{"compound": "TaVGa", "space_group": "Imma", "method": "r2SCAN meta-GGA", "Ta d partial DOS at the Fermi level [per eV per Ta atom]": 0.745}